{"formula": "rock-salt strontium monoselenide", "xc": "rev-vdW-DF2", "volume of the conventional unit cell (8 atoms) [Å³]": 247.7, "volume per atom [Å³]": 30.96}
{"formula": "ZnCd2Mg3S6", "sg": "P3m1", "xc": "MACE-MPA-0+D3(BJ) (machine-learned potential)", "conventional cell volume (12 atoms) [Å³]": 274.1}
{"formula": "Al3Ga2InAs6", "sg": "Pmm2", "xc": "DFT-r2SCAN", "unit cell volume (Z = 1) [Å³]": 284.4}
{"formula": "PtY2O5", "sg": "Cc", "xc": "DFT-r2SCAN", "cell volume V [Å³]": 416.3, "number of atoms in the cell": 32}
{"formula": "MnFe6H", "sg": "I4/mmm", "xc": "DFT-r2SCAN", "cell volume [Å³]": 173.0, "number of atoms in the cell": 16}
{"formula": "Sn6GaIn8", "sg": "R-3", "xc": "DFT-r2SCAN", "remark": "doubtful: it relaxed to a cell whose proportions differ from the given one's by over 8%", "conventional cell volume (hexagonal axes) [Å³]": 1237, "number of atoms in the cell": 45}
{"formula": "AuPdRbCl4", "sg": "Pnma", "xc": "DFT-r2SCAN", "cell volume V [Å³]": 853.2, "number of atoms in the cell": 28}
{"formula": "LiNbO3-type zinc metagermanate", "sg": "R3c", "xc": "PET-OMAD-S+D3(BJ) (machine-learned potential)", "conventional cell volume (hexagonal axes, Z = 6) [Å³]": 281.9}
{"formula": "Pd2RhY2LaSi3", "sg": "Amm2", "xc": "DFT (LDA)", "unit-cell volume (18 atoms) [Å³]": 327.5}
{"formula": "SnNbTiC", "sg": "P6_3mc", "xc": "r2SCAN+SOC", "unit-cell volume [Å³]": 122.1, "number of atoms in the cell": 8}
{"formula": "FeCoPdNi", "sg": "Pmmm", "xc": "PET-OMat-S (machine-learned potential)", "unit-cell volume [Å³]": 49.20, "number of formula units Z": 1}
{"formula": "GaNi6Nb", "sg": "P-6m2", "xc": "DFT-r2SCAN", "volume of the unit cell (Z = 1) [Å³]": 92.40}
{"formula": "TaGaSrO5", "sg": "C2/c", "xc": "DFT-r2SCAN", "cell volume V [Å³]": 439.3, "number of formula units Z": 4, "volume per atom [Å³]": 13.73}
{"formula": "Ga3Cs5Se7", "sg": "C2/m", "xc": "r2SCAN+rVV10", "unit cell volume [Å³]": 2120, "number of formula units Z": 4}
{"formula": "ZrHf5C2P2", "sg": "Amm2", "xc": "DFT-r2SCAN", "volume of the unit cell [Å³]": 319.8, "number of atoms in the cell": 20}
{"formula": "CoNi2B3", "sg": "C2/m", "xc": "PET-OMat-S (machine-learned potential)", "cell volume V (Z = 4) [Å³]": 190.8}
{"formula": "Na3EuF6", "sg": "R-3", "xc": "DFT-r2SCAN", "conventional cell volume (hexagonal axes) [Å³]": 459.0, "number of formula units Z": 3}
{"formula": "CuRh2Ge", "sg": "Fm-3m", "xc": "TM", "cell volume V [Å³]": 208.0, "number of formula units Z": 4}
{"formula": "SnCdAg2STe3", "sg": "Cm", "xc": "DFT-HSE06", "cell volume (16 atoms) [Å³]": 503.9}
{"formula": "WTi4SiB2", "sg": "I4/mcm", "xc": "DFT-r2SCAN", "unit cell volume [Å³]": 422.4, "number of atoms in the cell": 32, "volume per atom [Å³]": 13.20}
{"formula": "Ir5Cu", "sg": "P4/mmm", "xc": "LAK", "conventional cell volume [Å³]": 85.77, "number of atoms in the cell": 6}
{"formula": "YLaGeSe", "sg": "R3m", "xc": "OFR2", "unit cell volume (hexagonal axes, 12 atoms) [Å³]": 319.3}
{"formula": "gadolinium orthoaluminate perovskite", "sg": "Pnma", "xc": "DFT-r2SCAN", "volume of the conventional unit cell (20 atoms) [Å³]": 207.4}
{"formula": "CoCuGeO4", "sg": "Imma", "xc": "r2SCAN+U+rVV10", "unit cell volume [Å³]": 287.0, "number of atoms in the cell": 28}